Simulation summary

Compound & Space group & Functional & Remark & net magnetic moment μ [Bohr magnetons per atom] \\
\hline
ErBO3 & R-3c & DFT (r2SCAN) & 4f moments left out & 0.0 \\
Cs$_{2}$Pb$_{2}$Po(CO$_{3}$)F$_{2}$ & #156 & DFT (r2SCAN) & - & 0.0 \\
Tl9NpTe6 & I4/m & r2SCAN+rVV10 & - & 0.2 \\
Cu$_{3}$SbSe$_{3}$ & #19 & r2SCAN+rVV10 & - & 0.0 \\